DFT results

When AgAlTeSe (I2_12_12_1, no. 24) is calculated with PBEsol, the energy of mixing from AgAlTe2 and AgAlSe2 in the I-42d structure is 14.73 meV/atom and the hole mass (harmonic mean over directions) is 0.306 m_e.